Calculated properties

| crystal | symmetry | system | functional | remark | result |
|---|---|---|---|---|---|
| La3PSe2 | C2/m | - | r2SCAN+rVV10 | - | Drude plasma frequency 3.90 eV; rms band velocity at the Fermi level 6.12 ×10⁵ m/s; resistivity–mean free path product (ρλ) 20.7 ×10⁻¹⁶ Ω m²; minimum plasma frequency 3.64 eV; maximum Drude plasma frequency 4.04 eV; best-axis ρλ 19.1 ×10⁻¹⁶ Ω m² |
| VPd5Pt6 | Cmmm | - | r²SCAN | - | imaginary dielectric function ε2 (interband only) at 0.5 eV 153; imaginary dielectric function ε2 (interband only) at 0.75 eV 108; imaginary dielectric function ε2 (interband only) at 1 eV 92; imaginary dielectric function ε2 (interband only) at 1.25 eV 59; imaginary dielectric function ε2 (interband only) at 1.5 eV 45; imaginary dielectric function ε2 (interband only) at 2 eV 27 |
| Bi3S3O2 | I4/mmm | +3% uniaxial strain along [100] | rMS-RPBEl | doubtful: the gap is so narrow that the bands may be crossed or inverted | calculated minimum vertical band gap 0.214 eV |
| Cd3ZnO4 | P-43m | - | r2SCAN shifted to the HSE06 gap | - | n∞ 2.31; optical dielectric constant 5.34; real part of the complex refractive index at 589 nm 2.16; direct optical absorption onset E_onset at 1 μm⁻¹ 1.21 eV; calculated absorption onset energy minus bandgap 0.00 eV; direct optical absorption onset E_onset at 10 μm⁻¹ 1.62 eV |
| 3R-niobium disulphide | - | -0.5% biaxial strain in the (0001) plane | HSE06+D3(BJ) | - | minimum optical phonon frequency ω_min at the Γ point (imaginary modes negative) 239.5 cm^-1 |
| Sc4CuZn2Ga | R-3m | - | r²SCAN | - | formation energy from the elements -0.44 eV/atom |
| Sm2OSeF2 | P63/m | - | r²SCAN | - | electron effective mass in the ab plane 2.8 m0; electron mass parallel to the c-axis 0.70 m0 |
| AgSn2Se4 | I-4 | 119Sn Mössbauer parameters | r2SCAN+rVV10 | - | mean IS (vs. CaSnO3 or SnO2) 2.32 mm/s |
| BaAu2SnTe2Se2 | C2 | - | HSE06 | - | volume per atom 33.1 A^3/atom |
| AlP/Ga0.8125Al0.1875P heterojunction (substrate: GaP(001)) | - | - | HSE06 + spin-orbit coupling | - | conduction-band edge of Ga0.8125Al0.1875P above that of AlP 0.515 eV; valence-band edge of AlP above that of Ga0.8125Al0.1875P -0.487 eV; calculated energy gap of AlP 2.204 eV; calculated energy gap of Ga0.8125Al0.1875P 2.233 eV |
| Ba16Ga8TaNb7O48 | Fm-3m | gap: HSE06, wavelength: 193, period: 100, width: 28, height: 150 | Meep, on r2SCAN with the gap of HSE06 | - | wire-grid polarizer extinction ratio at 193 nm 47.7 dB; wire grid polarizer transmission (193 nm) 33 % |
| P-43m Cu3NbSe4(100)/F-43m ZnS(100) interface, fit 2 | - | - | r2SCAN+rVV10 | - | shortest interatomic distance across the interface 2.28 angstrom |
| CeHgI6 | P-31m | - | r2SCAN+rVV10 | - | volume per atom 41.1 A^3/atom |
| CdInPSe | R3m | vacant Cd site (Va_Cd) | r2SCAN+rVV10 with HSE06 band edges | further charges may be stable | zero-phonon energy for electron capture at a centre of charge -1 0.43 eV; relaxation energy E_rel (electron capture, initial charge -1) 0.51 eV; ⟨ħω⟩ (e⁻ capture, initial q = -1) 15 meV; lower bound on the Huang–Rhys factor S for electron capture in charge state -1 33.3; configuration-coordinate crossing-point barrier for electron capture by the -1 charge state 0.00 eV |
| Mg2ZnSb2 | Ibam | - | r²SCAN | - | volume per atom 23.9 A^3/atom |
| Ni3Mo8N12 | P312 | - | r²SCAN | the magnetic order is undecided | net magnetic moment μ 0.05 μB/atom |